Simulation summary

Formula; Space group; Functional; Result
orthorhombic Zr4BS3; Cmmm; DFT (r2SCAN); "elastic constant C44 46.7 GPa; elastic constant C55 129 GPa; elastic constant C66 47.1 GPa"
triclinic AgPd(SO4)2; P-1; DFT (r2SCAN); "elastic constant C44 27.3 GPa; elastic constant C55 23.8 GPa; elastic constant C66 26.4 GPa; elastic constant C14 7.0 GPa; elastic constant C15 -2.6 GPa; elastic constant C16 4.3 GPa"